Calculated properties

Formula	Symmetry	Case	Theory	Result
Cs2ZrBr5I	I4mm	-1.6% biaxial strain in the (100) plane	HSE06	computed VBM–CBM gap 3.30 eV
ZnAl2C2	I-42d	-	r²SCAN	ρ 4.09 g/cm3; energy of cohesion 4.59 eV/atom
Ni5O4(AsO4)2	C2/m	-	Meep, on r2SCAN	WGP extinction ratio at 365 nm 10.1 dB; pass-axis transmittance of the wire grid at 365 nm 73 %
Ag2In2TeS3	C2	-	HSE06 with spin-orbit coupling where it matters, averaged at 300 K, over all directions	average hole effective mass (HSE06) 0.76 m_0